formula & space group & system & theory & remark & result \\
\hline
Sr2PbO4 & Pbam & (101) surface, ending in O over O & r²SCAN & - & surface energy 0.8 J m-2 \\
Fe3MnB4 & Cm & - & PBEsol+DMFT & - & largest long-lived d-shell local moment in the paramagnetic state 1.588 μ_B; largest instantaneous d-shell magnetic moment 2.380 μ_B \\
K2Co3V2O10H2 & C2/m & - & r2SCAN+U & - & atomic volume 12 Å³/atom \\
V2TiO6 & Cm & - & r2SCAN+U shifted to the HSE06 gap & - & refractive index n at 31° from [100] (λ = 589 nm) 2.33; refractive index n at 6° from [010] (λ = 589 nm) 2.37; index of refraction at 589 nm for light polarized 13° from the c-axis 2.65 \\
MgCaSb2(100) slab & Pmmn & 8.7-Å-thick slab & PBEsol & - & surface electron affinity χ 3.7 eV \\
Ga3InPt4La2 & P-4m2 & - & r²SCAN & - & calculated band gap 0.0 eV \\
Mn6V5Si & Cmmm & - & r²SCAN & - & total magnetic moment per atom 0.4 μB/atom \\
ScZrCu2 & P4mm & - & MACE-MPA-0 (machine-learned potential) & - & bulk elastic modulus 92 GPa \\
AlIn2AsSe3 & Cm & - & r2SCAN+SOC & The undoped crystal's own electrons and holes change the coefficient by 10 μV/K or more up to 10¹⁸ per cm³ at 900 K, and the second set's often at heavier doping and lower temperature too. Those values hang on the gap, and on giving electrons and holes the same relaxation time. r2SCAN usually makes a gap too narrow. HSE06 gives these bands a gap of 1.36 eV & S (undoped, 600 K) -524 μV K⁻¹; S (undoped, 900 K) -358 μV K⁻¹ \\
Mg2NiAg & P4/mmm & - & r²SCAN & - & Ni 3d electron count per atom (filled states) 9.1; Ni 3d-band center vs. E_F (occupied states) -1.48 eV; Ag 4d electron count per atom (filled states) 9.9; Ag 4d-band center vs. E_F (occupied states) -5.69 eV \\
Bi2ZnCrO6 & P1 & - & r2SCAN+U & - & bulk elastic modulus 81 GPa \\
Pd8Fe2Sb & C2/m & - & PBEsol & - & bulk elastic modulus 183 GPa \\
IrK2Cs2O6 & C2/m & - & HSE06 & - & largest unsigned sphere-projected magnetic moment among oxygen sites 0.30 μ_B; largest unsigned sphere-projected magnetic moment among iridium sites 0.28 μ_B \\
Fe5HfB2 & Immm & - & r²SCAN & - & calculated E_gap with SO coupling 0.00 eV \\
Mg(10-10) on rhombohedral GeTe(11-20) & - & - & r2SCAN+rVV10 & - & shortest interatomic distance across the interface 2.66 Å; interface dipole potential step ΔV -0.870 eV \\
ZrCaSi2O7 & C2 & hole carriers & r2SCAN+SOC & - & peak thermoelectric power factor per relaxation time at room temperature 13 ×10¹⁰ W/(m K² s); peak thermoelectric power factor per relaxation time at 600 K 18 ×10¹⁰ W/(m K² s); peak thermoelectric power factor per relaxation time at 900 K 18 ×10¹⁰ W/(m K² s) \\
In2Hg3S6 & R3 & - & r2SCAN+rVV10 & - & Hg 5d electron count per atom (filled states) 9.9; VBM-referenced center of mass of the occupied Hg 5d partial DOS -6.28 eV; In 5s electron count per atom (filled states) 0.9; VBM-referenced center of mass of the occupied In 5s partial DOS -6.56 eV; In 5p electron count per atom (filled states) 1.5; S 3p electron count per atom (filled states) 4.8 \\
TaTlCsCl6 & P3m1 & - & PBEsol & - & atomic volume 28 Å³/atom \\
orthorhombic BeSiN2 & Pna21 & (010) surface, 8.6 Å film & r²SCAN & - & surface ionisation energy 6.5 eV \\
KCs3F4 & Cmmm & - & r²SCAN & - & ⟨V_Bader⟩(Cs) 35.1 Å3; ⟨V_Bader⟩(K) 21.7 Å3; ⟨V_Bader⟩(F) 18.4 Å3 \\
MnNaICl2 & P2_1/m & - & r2SCAN+U+rVV10 & - & electron DOS mass m_de 11 m₀; electron effective density of states (Nc) at room temperature 8.7e+20 cm^-3; splitting between the lowest CB and the next like-spin CB 0.03 eV; hole effective mass 1.4 m₀; density-of-states mass m_d* for holes 4.6 m₀; effective DOS N_v (T = 300 K) 2.5e+20 cm^-3 \\
AlIn2Y & P4/mmm & - & r²SCAN & - & yttrium 4d density of states at the Fermi energy per eV per yttrium atom 0.54; indium 5s density of states at the Fermi energy per eV per indium atom 0.12; indium 5p density of states at the Fermi energy per eV per indium atom 0.25; aluminum 3p density of states at the Fermi energy per eV per aluminum atom 0.28 \\
SnCdAg2SeS3 & Cm & In-on-Cd substitution, in the growth regime where the defect forms most readily & r2SCAN+rVV10 with HSE06 band edges & - & formation energy in the +1 charge state with the Fermi level at the valence band maximum -0.25 eV; formation energy in the 0 charge state with the Fermi level at the valence band maximum 0.86 eV \\
ReNb3Ta4 & P4/mmm & - & r²SCAN & - & formation energy per atom -0.1 eV atom⁻¹ \\
strontium zirconate & Imma & - & r²SCAN & - & wavenumber ν̃ of the most intense IR line 222 cm-1; I_IR of the strongest band 1150 km/mol; total infrared intensity 6431 km/mol; frequency of the highest polar LO mode 725 cm-1 \\
2D heterostructure antimonene/SnS & - & - & r2SCAN+rVV10 with HSE06 band edges & - & conduction band offset E_c(antimonene) − E_c(SnS) -0.415 eV \\
CdAu2SiTe4 & I-4 & - & PBEsol & - & minimum optical phonon frequency ω_min at the Γ point (imaginary modes negative) 18.25 cm-1 \\
LiGaSb2 & Pca21 & - & r2SCAN+rVV10 & - & atomic volume 25 Å³/atom \\
Sb16S3 & R-3m & - & r2SCAN+rVV10 & - & ε_1 at 633 nm 3.8; imaginary part of the dielectric function at 633 nm 38 \\
MgNa2SiO4 & Pc & - & r²SCAN & - & Frohlich constant for electrons 2.23; binding energy of the electron polaron 154 meV; electron-polaron mass m_pol 0.70 m₀; hole Fröhlich parameter α_h 7.96; mean polar LO phonon energy 67 meV \\
Na3PrB2O6 & P2_1/c & - & r²SCAN & - & shear modulus μ 29.2 GPa; modulus of elasticity in tension 76.3 GPa; Poisson coefficient 0.31; D_calc 3.65 g/cc; K 64.3 GPa; universal anisotropy factor A_U 1.1 \\
TiSi4TaC6 & P3m1 & (10-10) in-plane biaxial strain of +1.2% & PBEsol & doubtful: the average over energy may be far from the value at the Fermi level itself, and can even change the other way & N(E) within ~0.4 eV of E_F 0.182 states/eV per atom \\